r²SCAN predicts that ThGa (Cmcm) has a conventional cell volume (Z = 4) of 206.6 Å³. MACE-MPA-0 (machine-learned potential) predicts that rock-salt cesium chloride (Fm-3m) has a volume of the unit cell of 349.7 Å³ and a number of formula units Z of 4. PET-OMat-S+D3(BJ) (machine-learned potential) gives BiSeCl (P3m1) a unit cell volume (3 atoms) of 88.62 Å³. DFT-LDA gives Y₂Sc₂CAs₂ (I4/mmm) a volume of the conventional unit cell (Z = 2) of 266.5 Å³ and a volume per atom of 19.04 Å³. TM predicts that rhombohedral bismuth ferrite (R3c) has a volume of the conventional unit cell (hexagonal axes, Z = 6) of 367.3 Å³. GGA-PBE gives ordered Hf₀.₅Ti₀.₅N (P4/mmm) a unit-cell volume of 43.05 Å³, a number of atoms in the cell of 4 and a volume per atom of 10.76 Å³. r²SCAN gives wurtzite ZnS (P63mc) a unit cell volume (Z = 2) of 78.27 Å³. HSE predicts that Ti₂CuAg₃ (P-6m2) has a unit cell volume (6 atoms) of 97.09 Å³. r2SCAN+rVV10 gives amakinite (H₂FeO₂) a volume of the conventional unit cell (5 atoms) of 40.43 Å³. mBEEF gives NiIr₇ (Fm-3m) a volume of the unit cell (Z = 4) of 427.0 Å³. EAM (force field) predicts that PdCu₄ (Immm) has a unit cell volume (10 atoms) of 125.5 Å³ and a volume per atom of 12.55 Å³. DFT-LDA gives MnCoNi₆ (P4/mmm) a conventional cell volume of 82.06 Å³, a number of atoms in the cell of 8 and a volume per atom of 10.26 Å³. r2SCAN+rVV10 gives tricesium monoxide (P6₃/mcm) a unit cell volume of 486.4 Å³ and a number of atoms in the cell of 8. SevenNet-0 (machine-learned potential) gives L12 TaIr₃ a unit-cell volume of 60.62 Å³, a number of formula units Z of 1 and a volume per atom of 15.16 Å³. MACE-MPA-0+D3(BJ) (machine-learned potential) gives Ce₂HfO₆ (P-3m1) a conventional cell volume of 112.2 Å³, a number of formula units Z of 1 and a volume per atom of 12.46 Å³. rVV10 gives iridium(III) iodide (P-31m) a volume of the conventional unit cell (Z = 2) of 274.5 Å³. PET-OMat-S (machine-learned potential) gives Cd₂HgSTe₂ (I-4m2) a volume of the conventional unit cell (12 atoms) of 394.3 Å³. MACE-MPA-0 (machine-learned potential) gives ScBAl₂N₄ (Pm) a volume of the unit cell (8 atoms) of 82.99 Å³. r²SCAN predicts that ScInO₃ (R3c) has a volume of the conventional unit cell (hexagonal axes) of 366.8 Å³ and a number of formula units Z of 6. SCAN+rVV10 gives YNiGa₂Al₄ (P4/mmm) a cell volume V (8 atoms) of 135.2 Å³. SevenNet-l3i5 (machine-learned potential) predicts that MgZnGe2O6 (R3) has a unit-cell volume (hexagonal axes) of 306.7 Å³ and a number of atoms in the cell of 30. SevenNet-l3i5 (machine-learned potential) predicts that Nb₃IrNi₂ (P4/mmm) (remark: doubtful: it relaxed to a cell whose proportions differ from the given one's by over 8%) has a volume of the unit cell (Z = 1) of 91.97 Å³ and a volume per atom of 15.33 Å³. GGA-PBEsol predicts that ScFeC2 (P4/nmm) has a unit cell volume (Z = 2) of 79.23 Å³ and a volume per atom of 9.904 Å³. GGA-PBEsol gives Pt₂CuZn (I4/mmm) a cell volume V of 108.7 Å³ and a number of atoms in the cell of 8.